Calculated properties

crystal & space group & case & functional & bulk elastic modulus [GPa] & experimental value \\
\hline
BaFeSi$_{4}$O$_{10}$ & P4/ncc & - & PBE0 & 88 & bulk modulus = 62 GPa (gillespite I (tetragonal), single crystal, isothermal, static compression) \\
Hg$_{3}$Zn$_{3}$SSe$_{5}$ & P3m1 & fixed Hg$_{3}$Cd$_{3}$SSe$_{5}$ cell & PET-MAD-S 1.6 (machine-learned potential) & 31 & - \\